DFT results

| compound | symmetry | theory | result |
|---|---|---|---|
| cubic ordered Zn0.25Cd0.75O | Pm-3m, No. 221 | PET-OMat-S (machine-learned potential) | cell volume V 103.7 Å³; number of atoms in the cell 8 |
| monoclinic Hg2SbF7 | C2/m, No. 12 | r2SCAN+D4 | conventional cell volume 354.6 Å³; number of atoms in the cell 20 |
| LiO3 | Imm2 | PBEsol | unit cell volume 74.98 Å³; number of atoms in the cell 8 |
| tetragonal ordered Hf0.25Zr0.75O2 | P-4m2, No. 115 | PBEsol | conventional cell volume (12 atoms) 132.2 Å³ |